r2SCAN predicts that BaPd6Ga12 (space group R-3m) has an interband ε2 (0.5 eV) of 95, an interband ε2 (0.75 eV) of 65, an interband ε2 (1 eV) of 51, an interband ε2 (1.25 eV) of 40, an interband ε2 (1.5 eV) of 38 and an interband ε2 (2 eV) of 25.
r2SCAN predicts that TaNi2P (space group Pnma) has an interband ε2 (3 eV) of 17 and an interband ε2 (5 eV) of 10.
r2SCAN predicts that ThRuGa2 (space group P21/m) has an interband ε2 (3 eV) of 18 and an interband ε2 (5 eV) of 12.
r2SCAN predicts that NbRuRhAu (space group Pmmm) has an interband ε2 (3 eV) of 30 and an interband ε2 (5 eV) of 7.1.
r2SCAN gives Rh2IrZn9 (space group P-1) an interband ε2 (3 eV) of 13 and an interband ε2 (5 eV) of 9.2.
r2SCAN gives NiPt3Al4 (space group R3) an interband ε2 (0.5 eV) of 8.0, an interband ε2 (0.75 eV) of 19, an interband ε2 (1 eV) of 38, an interband ε2 (1.25 eV) of 41, an interband ε2 (1.5 eV) of 32 and an interband ε2 (2 eV) of 16.
r2SCAN gives La2Cu4ZnAl3 (space group P-4m2) an interband ε2 (3 eV) of 8.5 and an interband ε2 (5 eV) of 8.3.
r2SCAN predicts that CaLaIrCu (space group Amm2) has an interband ε2 (3 eV) of 12 and an interband ε2 (5 eV) of 6.1.
r2SCAN predicts that Ba2ScPt4Sn3 (space group P-4m2) has an interband ε2 (3 eV) of 8.8 and an interband ε2 (5 eV) of 6.2.
r2SCAN gives CaNi5 (space group P6/mmm) an interband ε2 (0.5 eV) of 53, an interband ε2 (0.75 eV) of 40, an interband ε2 (1 eV) of 42, an interband ε2 (1.25 eV) of 28, an interband ε2 (1.5 eV) of 26 and an interband ε2 (2 eV) of 19.
r2SCAN gives TiPt6Sb (space group P4/mmm) an interband ε2 (0.5 eV) of 39, an interband ε2 (0.75 eV) of 29, an interband ε2 (1 eV) of 31, an interband ε2 (1.25 eV) of 31, an interband ε2 (1.5 eV) of 34 and an interband ε2 (2 eV) of 33.
r2SCAN gives ordered ZnGa1.5Al3.5 (space group P2/m) an interband ε2 (3 eV) of 7.0 and an interband ε2 (5 eV) of 1.4.
r2SCAN predicts that HfCoRhIn (space group F-43m) has an interband ε2 (3 eV) of 14 and an interband ε2 (5 eV) of 11.
r2SCAN gives Pd7In3 (space group C2/m) an interband ε2 (0.5 eV) of 70, an interband ε2 (0.75 eV) of 43, an interband ε2 (1 eV) of 36, an interband ε2 (1.25 eV) of 36, an interband ε2 (1.5 eV) of 29 and an interband ε2 (2 eV) of 19.
r2SCAN predicts that CaAl11 (space group I41/amd) has an interband ε2 (0.5 eV) of 247, an interband ε2 (0.75 eV) of 133, an interband ε2 (1 eV) of 92, an interband ε2 (1.25 eV) of 62, an interband ε2 (1.5 eV) of 45 and an interband ε2 (2 eV) of 23.
r2SCAN predicts that HfPdPt2 (space group P4/mmm) has an interband ε2 (3 eV) of 30 and an interband ε2 (5 eV) of 9.8.
r2SCAN predicts that Ca6ZnAl (space group I4/mmm) has an interband ε2 (0.5 eV) of 78, an interband ε2 (0.75 eV) of 35, an interband ε2 (1 eV) of 26, an interband ε2 (1.25 eV) of 20, an interband ε2 (1.5 eV) of 11 and an interband ε2 (2 eV) of 4.8.
r2SCAN predicts that Mn2RuRh (space group P4/mmm) has an interband ε2 (3 eV) of 18 and an interband ε2 (5 eV) of 9.8.
r2SCAN predicts that Ta8Ir (space group I4/mmm) has an interband ε2 (3 eV) of 15 and an interband ε2 (5 eV) of 13.
r2SCAN gives SrNiAlSi2 (space group I-4m2) an interband ε2 (3 eV) of 14 and an interband ε2 (5 eV) of 10.
r2SCAN gives Sr3Ru4Sn4 (space group I-43m) an interband ε2 (3 eV) of 14 and an interband ε2 (5 eV) of 5.7.
r2SCAN predicts that Mg8Pt2Ga (space group C2/m) has an interband ε2 (3 eV) of 8.3 and an interband ε2 (5 eV) of 3.2.
r2SCAN gives Pu3CSb (space group Pm-3m) an interband ε2 (3 eV) of 10 and an interband ε2 (5 eV) of 9.5.
r2SCAN gives Pd7InBi2As2 (space group C2/m) an interband ε2 (3 eV) of 11 and an interband ε2 (5 eV) of 4.9.
r2SCAN gives Ca2NiPd3Sn4 (space group P-4m2) an interband ε2 (0.5 eV) of 50, an interband ε2 (0.75 eV) of 58, an interband ε2 (1 eV) of 32, an interband ε2 (1.25 eV) of 25, an interband ε2 (1.5 eV) of 18 and an interband ε2 (2 eV) of 9.6.
r2SCAN predicts that V16SiC4 (space group C2/m) has an interband ε2 (3 eV) of 20 and an interband ε2 (5 eV) of 9.7.
r2SCAN gives BaMgCu2 (space group R-3m) an interband ε2 (3 eV) of 6.4 and an interband ε2 (5 eV) of 2.8.
r2SCAN gives Nb2GaC (space group R3m) an interband ε2 (0.5 eV) of 16, an interband ε2 (0.75 eV) of 21, an interband ε2 (1 eV) of 18, an interband ε2 (1.25 eV) of 18, an interband ε2 (1.5 eV) of 22 and an interband ε2 (2 eV) of 20.
r2SCAN predicts that NpCr2Si2C (space group P4/mmm) has an interband ε2 (0.5 eV) of 48, an interband ε2 (0.75 eV) of 32, an interband ε2 (1 eV) of 25, an interband ε2 (1.25 eV) of 20, an interband ε2 (1.5 eV) of 18 and an interband ε2 (2 eV) of 18.
r2SCAN predicts that Sr2Rh4PdSb3 (space group P-4m2) has an interband ε2 (0.5 eV) of 54, an interband ε2 (0.75 eV) of 34, an interband ε2 (1 eV) of 27, an interband ε2 (1.25 eV) of 26, an interband ε2 (1.5 eV) of 21 and an interband ε2 (2 eV) of 14.
r2SCAN predicts that Zr4NiGa3 (space group Pmm2) has an interband ε2 (0.5 eV) of 81, an interband ε2 (0.75 eV) of 59, an interband ε2 (1 eV) of 36, an interband ε2 (1.25 eV) of 21, an interband ε2 (1.5 eV) of 21 and an interband ε2 (2 eV) of 14.
r2SCAN predicts that LaRuSn3 (space group Pm-3n) has an interband ε2 (0.5 eV) of 29, an interband ε2 (0.75 eV) of 30, an interband ε2 (1 eV) of 26, an interband ε2 (1.25 eV) of 27, an interband ε2 (1.5 eV) of 28 and an interband ε2 (2 eV) of 26.